Calculated properties

AsLa<sub>2</sub>Se (P4/mmm) was studied in SevenNet-0 (machine-learned potential), where its volume of the conventional unit cell equals 115.3 Å³ and its number of formula units Z equals 1.
pyrite-type tin dioxide (Pa-3) was studied in DFT (PBE), where its volume of the conventional unit cell equals 138.2 Å³ and its number of atoms in the cell equals 12.
BaPbCoGe2 (I4mm) was studied in hybrid DFT (HSE06), where its volume of the conventional unit cell (Z = 2) equals 222.0 Å³ and its volume per atom equals 22.20 Å³.
Within DFT (PBEsol), Hf<sub>3</sub>Pd<sub>2</sub>Zr (P4mm) is found to have a volume of the conventional unit cell of 113.9 Å³ and a number of formula units Z of 1.
Se<sub>8</sub>Sn<sub>3</sub>V (P-3m1) was studied in rev-vdW-DF2, where its volume of the conventional unit cell equals 293.6 Å³ and its number of formula units Z equals 1.
CCdY<sub>3</sub> (Pm-3m) was studied in MACE-MPA-0 (machine-learned potential), where its volume of the conventional unit cell equals 119.2 Å³, its number of atoms in the cell equals 5 and its volume per atom equals 23.83 Å³.
Within DFT (r2SCAN), CaZn2P2 (P-3m1) is found to have a volume of the conventional unit cell (5 atoms) of 95.00 Å³.
Cs<sub>2</sub>Np<sub>2</sub>O<sub>7</sub> (C2/m) was studied in DFT (r2SCAN), where its volume of the conventional unit cell (22 atoms) equals 427.7 Å³ and its volume per atom equals 19.44 Å³.
BaNOY (P4/mmm) was studied in DFT-LDA, where its volume of the conventional unit cell (Z = 1) equals 69.40 Å³.
Within r2SCAN+U, Fe<sub>2</sub>Li<sub>2</sub>O<sub>11</sub>Si<sub>4</sub> (P-1) is found to have a volume of the conventional unit cell of 419.5 Å³, a number of atoms in the cell of 38 and a volume per atom of 11.04 Å³.
Within hybrid DFT (HSE06), Ti6CuTe2 (P-62m) is found to have a volume of the conventional unit cell (Z = 1) of 156.3 Å³.
As<sub>3</sub>Rh<sub>4</sub>SbSe<sub>4</sub> (R3) was studied in hybrid DFT (HSE06), where its volume of the conventional unit cell (hexagonal axes, 36 atoms) equals 647.5 Å³.
Within r2SCAN+rVV10, ReScZr (I4mm) is found to have a volume of the conventional unit cell of 122.0 Å³ and a number of formula units Z of 2.
Within DFT (PBEsol), AgCo (P-6m2) is found to have a volume of the conventional unit cell (Z = 1) of 27.52 Å³.
O<sub>4</sub>Rb<sub>2</sub>Zn<sub>3</sub> (C2/c) was studied in DFT (r2SCAN), where its volume of the conventional unit cell equals 555.5 Å³, its number of atoms in the cell equals 36 and its volume per atom equals 15.43 Å³.
Within PET-OMat-S+D3(BJ) (machine-learned potential), B<sub>3</sub>N<sub>8</sub>Ta<sub>3</sub> (Pm) is found to have a volume of the conventional unit cell of 155.1 Å³ and a number of atoms in the cell of 14.